DFT results

We ran HSEsol on SrZn2As2 (I4/mmm) and found that its total magnetic moment is 0.00 μB per formula unit. We ran r2SCAN+U on delafossite CoPdO2 (R-3m) and found that its total magnetic moment per formula unit is 0.00 μ_B. We ran DFT-PBE on tetragonal KFeBiTaO6 (P4mm) (remark: another spin order may be lower) and found that its total magnetic moment is 3.81 μB per formula unit. When tetragonal Ni3Cr (I4/mmm) is calculated with PW91 (remark: not the ground state), the total spin moment is 1.26 μB/formula unit. When YCoB (P4/nmm) is calculated with DFT-PBE, the net moment is 0.00 μB/formula unit. We ran PBEsol+SOC on orthorhombic Mn2AlGaGe2 (Imma) (remark: another spin order may be lower) and found that its magnetic moment is 4.23 μB/formula unit. When trigonal SrZnGeH2 (P3m1) is calculated with DFT (r2SCAN), the magnetic moment is 0.00 μB per formula unit. When tetragonal MnFeZrGe2 (I-4m2) is calculated with DFT-PBEsol (remark: another spin order may be lower), the net moment is 3.64 μB/formula unit. We ran r2SCAN+rVV10 on monoclinic thallium antimony sulfide (P2_1/c) and found that its magnetic moment is 0.00 μB/formula unit. When La3Ni2Si2N3 (I4/mmm) is calculated with DFT-PBEsol, the magnetic moment is 0.00 μB per formula unit. When orthorhombic Ta3Ru3Pt2 (Pmmm) is calculated with DFT (r2SCAN), the net moment per formula unit is 0.00 μB. When Sc2SnC MAX phase is calculated with DFT (r2SCAN), the total spin moment is 0.00 μB/formula unit. We ran DFT (LDA) on olivine lithium iron arsenate (Pnma) (remark: other calculations of this phase find no net moment) and found that its magnetic moment per formula unit is 4.01 μB. When orthorhombic Ba6Si (Pbcm) is calculated with DFT (r2SCAN), the total magnetic moment is 0.52 μB per formula unit. When orthorhombic gadolinium indate is calculated with v2-sregTM (remark: other calculations of this phase find no net moment), the net moment is 7.0 μB/formula unit. We ran DFT (r2SCAN) on tetragonal BaCo2GeSi (I4mm) and found that its magnetic moment is 0.00 μB per formula unit. We ran r2SCAN+rVV10 on trigonal Bi3SeBr7 (P3m1) and found that its total magnetic moment per formula unit is 0.00 μB. We ran optB86b-vdW on monoclinic SnGeS2 (Pm) and found that its magnetic moment per formula unit is 0.00 μB. When NaAlTe2 (I-42d) is calculated with r2SCAN+rVV10, the total magnetic moment is 0.00 μB per formula unit. When rhombohedral GeCr2SiS6 (R3) is calculated with r2SCAN+rVV10 (remark: not the ground state), the magnetic moment is 6.0 μB per formula unit. When trigonal TiMn2C2 (P-3m1) is calculated with DFT (r2SCAN), the total magnetic moment per formula unit is 3.96 μB. When tetragonal thorium oxytelluride (P4/nmm) is calculated with DFT (r2SCAN), the total spin moment per formula unit is 0.00 μB. We ran r2SCAN+rVV10 on rhombohedral Ba2ScVO6 (R-3m) and found that its total magnetic moment is 0.00 μB/formula unit. When orthorhombic Y3C4H2 (Cmmm) is calculated with DFT (r2SCAN), the total magnetic moment per formula unit is 0.00 μ_B.